Within HSE06, MgAlF₅·2H₂O (Imma) is found to have a calculated band gap of 8.2 eV.
Mg3La (P63/mmc) was studied in HSE06, where its calculated band gap equals 0.0 eV. Experimentally, Mg3La (Fm-3m) has a band gap of 0 eV (a metal, no gap).
Within r2SCAN, YCoRuSi2 (I-4m2) is found to have a calculated band gap of 0.0 eV.
Within HSE06, VC₁₀N₂H₈F₃ (I222) is found to have a calculated band gap of 2.8 eV.
Within HSE06, BiTiSbO6 (P-31c) is found to have a calculated band gap of 3.0 eV.
Within PBEsol, Mg₂CoCuO₆ (R3) (with the lattice vectors of Mg₂IrCuO₆) is found to have a calculated band gap of 0.0 eV.
ZrTiSe4 (P2/m) (-3% biaxial strain in the (001) plane) was studied in rVV10, where its calculated band gap equals 0.0 eV.
Within HSE06, Sr₃MnSb₂O₉ (P3̄m1) is found to have a calculated band gap of 0.6 eV.
Within HSE06, TlPdTc2O8 (P-1) is found to have a calculated band gap of 1.4 eV.
La₂ZrS₅ (Pnma) (at the r2SCAN geometry) was studied in G0W0 from PBE, where its calculated band gap equals 2.2 eV.
Within DSH, PNO (Cc) is found to have a calculated band gap of 8.7 eV.
Within HSE06, TiMnFeGa (F4̄3m) is found to have a calculated band gap of 0.0 eV.
Within HSE06, NaSrVF₆ (P312) is found to have a calculated band gap of 3.7 eV.
L12 Ni₃Fe (Pm3̄m) ([110] axis strained uniaxially by -3%) was studied in HSE06, where its calculated band gap equals 0.0 eV.
C₁₆H₁₂Cd₃N₂O₁₆ (P1̄) was studied in HSE06, where its calculated band gap equals 4.1 eV.
Mg₃CdS₄ (P4̄3m) (uniaxial strain ∥ [001]: -2.25%, transverse dimensions constant) was studied in HSE06, where its calculated band gap equals 3.8 eV.